Computed values

Q: What does DFT-r2SCAN give for the Nb 3d core level of NbVO5 (Pnma) (reference: niobium, in space group 229)?
A: The binding energy with respect to the top of the valence band is 204.97 eV, the ΔBE is 2.67 eV, the initial-state term of the binding energy shift ΔE_B is 0.99 eV and the final-state contribution to the CLS is 1.69 eV.

Q: What does DFT-r2SCAN give for the Ge 3d core level of Mg2SnGeP4 (I-4) (reference: germanium, in space group 227)?
A: The binding energy with respect to the top of the valence band is 29.39 eV, the ΔBE is 0.03 eV, the initial-state term of the binding energy shift ΔE_B is -0.22 eV and the final-state contribution to the CLS is 0.25 eV.